Crystal, Space group, Theory, Result
Ti₃Co₃GeSi₂, "P6̄2m, hexagonal", DFT (LDA), unit-cell volume (9 atoms) 112.8 Å³
LaY₂H₆F₃, "R3̄m, rhombohedral", DFT (PBEsol), "unit cell volume (hexagonal axes, 36 atoms) 531.4 Å³; volume per atom 14.76 Å³"